At the r2SCAN+rVV10 level, SiH3I in P21/c shows an elastic constant C44 of 4.1 GPa, an elastic constant C55 of 4.1 GPa, an elastic constant C66 of 4.7 GPa, an elastic constant C15 of 0.6 GPa, an elastic constant C25 of -1.0 GPa and an elastic constant C35 of 2.1 GPa.
According to r2SCAN and HSE06, CaBi2RuO6 in C2 has an elastic constant C11 of 181 GPa, an elastic constant C12 of 28.2 GPa, an elastic constant C13 of 36.2 GPa, an elastic constant C22 of 78.5 GPa, an elastic constant C23 of 33.8 GPa and an elastic constant C33 of 110 GPa.
According to r2SCAN+rVV10, C22H27Cl2NPb in C2 has an elastic constant C44 of 4.9 GPa, an elastic constant C55 of 4.2 GPa, an elastic constant C66 of 5.5 GPa, an elastic constant C15 of 2.3 GPa, an elastic constant C25 of -0.9 GPa and an elastic constant C35 of -0.5 GPa.
According to DFT (r2SCAN), PdBiS in P213 has an elastic constant C11 of 145 GPa, an elastic constant C12 of 64.4 GPa and an elastic constant C44 of 28.5 GPa.
At the r2SCAN+rVV10 level, InCu2Te3 in Cc shows an elastic constant C11 of 85.2 GPa, an elastic constant C12 of 43.8 GPa, an elastic constant C13 of 40.4 GPa, an elastic constant C22 of 83.4 GPa, an elastic constant C23 of 40.6 GPa and an elastic constant C33 of 86.3 GPa.
According to r2SCAN+U and HSE06, MnSiON in Pca21 has an elastic constant C11 of 99.4 GPa, an elastic constant C12 of 60.7 GPa, an elastic constant C13 of 48.4 GPa, an elastic constant C22 of 127 GPa, an elastic constant C23 of 60.4 GPa and an elastic constant C33 of 134 GPa.
According to r2SCAN+rVV10, C12H14FeN4O6 in P-1 has an elastic constant C11 of 40.0 GPa, an elastic constant C12 of 15.4 GPa, an elastic constant C13 of 19.3 GPa, an elastic constant C22 of 20.5 GPa, an elastic constant C23 of 12.7 GPa and an elastic constant C33 of 42.0 GPa.
At the DFT (r2SCAN) level, ZnMg2N2 in C2/m shows an elastic constant C11 of 146 GPa, an elastic constant C12 of 85.4 GPa, an elastic constant C13 of 21.0 GPa, an elastic constant C22 of 193 GPa, an elastic constant C23 of 108 GPa and an elastic constant C33 of 206 GPa.
At the r2SCAN+U level, Co2BaSi2O7 in C2/c shows an elastic constant C46 of -0.5 GPa.
According to r2SCAN+rVV10, Sr2Ba2Sb2O in I4/mmm has an elastic constant C11 of 86.2 GPa, an elastic constant C12 of 27.0 GPa, an elastic constant C13 of 21.8 GPa, an elastic constant C33 of 76.2 GPa, an elastic constant C44 of 21.1 GPa and an elastic constant C66 of 41.2 GPa.
According to r2SCAN+rVV10 and PBEsol+U, MnZn2Te3 in Cc has an elastic constant C44 of 16.7 GPa, an elastic constant C55 of 17.0 GPa, an elastic constant C66 of 21.4 GPa, an elastic constant C15 of 6.6 GPa, an elastic constant C25 of -6.0 GPa and an elastic constant C35 of 0.2 GPa.
According to DFT (r2SCAN), Sc6ZrSe8 in Fm-3m has an elastic constant C11 of 186 GPa, an elastic constant C12 of 25.2 GPa and an elastic constant C44 of 31.6 GPa.
According to DFT (r2SCAN), Ni6IrPt in P4/mmm has an elastic constant C11 of 318 GPa, an elastic constant C12 of 186 GPa, an elastic constant C13 of 186 GPa, an elastic constant C33 of 319 GPa, an elastic constant C44 of 130 GPa and an elastic constant C66 of 133 GPa.
According to r2SCAN+rVV10, Cd3MgTe4 in Amm2 has an elastic constant C11 of 63.6 GPa, an elastic constant C12 of 25.1 GPa, an elastic constant C13 of 36.3 GPa, an elastic constant C22 of 63.1 GPa, an elastic constant C23 of 36.2 GPa and an elastic constant C33 of 51.8 GPa.
According to DFT (r2SCAN), Sn4Y3Sr2 in P21/c has an elastic constant C46 of -0.3 GPa.
At the r2SCAN+rVV10 level, C12H9GdN2O8 in Cc shows an elastic constant C46 of -4.3 GPa.
At the DFT (r2SCAN) level, GaNaSi2O6 clinopyroxene shows an elastic constant C11 of 226 GPa, an elastic constant C12 of 77.0 GPa, an elastic constant C13 of 68.4 GPa, an elastic constant C22 of 217 GPa, an elastic constant C23 of 84.3 GPa and an elastic constant C33 of 289 GPa.
At the DFT (r2SCAN) level, AlNi2Si2 in P-3m1 shows an elastic constant C11 of 267 GPa, an elastic constant C12 of 135 GPa, an elastic constant C13 of 98.2 GPa, an elastic constant C33 of 334 GPa, an elastic constant C44 of 52.6 GPa and an elastic constant C14 of -21.1 GPa.
According to DFT (r2SCAN), Na2BeB2O5 in C2/c has an elastic constant C44 of 21.5 GPa, an elastic constant C55 of 36.7 GPa, an elastic constant C66 of 61.8 GPa, an elastic constant C15 of -40.9 GPa, an elastic constant C25 of -3.7 GPa and an elastic constant C35 of -21.2 GPa.
At the r2SCAN+U level, VP2O6 in C2/c shows an elastic constant C46 of -16.4 GPa.
According to DFT (r2SCAN), Sn10PtPd4 in R-3m has an elastic constant C11 of 130 GPa, an elastic constant C12 of 75.9 GPa, an elastic constant C13 of 76.9 GPa, an elastic constant C33 of 127 GPa, an elastic constant C44 of 26.6 GPa and an elastic constant C14 of 0.8 GPa.
At the DFT (r2SCAN) level, Bi10Ba8O27 in R-3 shows an elastic constant C11 of 153 GPa, an elastic constant C12 of 70.3 GPa, an elastic constant C13 of 74.8 GPa, an elastic constant C33 of 175 GPa and an elastic constant C44 of 52.1 GPa.
According to r2SCAN+rVV10, half-Heusler BiPdLa has an elastic constant C11 of 142 GPa, an elastic constant C12 of 49.1 GPa and an elastic constant C44 of 30.9 GPa.
According to DFT (r2SCAN), Ba3Si6O12N2 in P-3 has an elastic constant C15 of -11.6 GPa.
At the DFT (r2SCAN) level, TeSO4 in Cc shows an elastic constant C46 of -9.3 GPa.
At the DFT (r2SCAN) level, Fe2DySiC in Cmcm shows an elastic constant C11 of 230 GPa, an elastic constant C12 of 106 GPa, an elastic constant C13 of 117 GPa, an elastic constant C22 of 260 GPa, an elastic constant C23 of 43.4 GPa and an elastic constant C33 of 281 GPa.
According to DFT (r2SCAN), Mg3CaSi4O12 in C2 has an elastic constant C44 of 83.5 GPa, an elastic constant C55 of 44.4 GPa, an elastic constant C66 of 69.9 GPa, an elastic constant C15 of 27.3 GPa, an elastic constant C25 of 21.0 GPa and an elastic constant C35 of 31.6 GPa.
At the DFT (r2SCAN) level, LaBa4O5 in I4 shows an elastic constant C16 of -2.5 GPa.
At the r2SCAN+U level, V2OF5 in P1 shows an elastic constant C45 of 6.1 GPa, an elastic constant C46 of -1.3 GPa and an elastic constant C56 of 0.7 GPa.
According to DFT (r2SCAN), TiTa2Se4 in C2/m has an elastic constant C46 of 8.5 GPa.
According to DFT (r2SCAN), Co2GeS4 in Fd-3m has an elastic constant C11 of 119 GPa, an elastic constant C12 of 90.8 GPa and an elastic constant C44 of 48.7 GPa.
At the r2SCAN+U level, MgFeV(P2O7)2 in P1 shows an elastic constant C44 of 55.2 GPa, an elastic constant C55 of 57.6 GPa, an elastic constant C66 of 38.2 GPa, an elastic constant C14 of -5.5 GPa, an elastic constant C15 of -2.3 GPa and an elastic constant C16 of -19.0 GPa.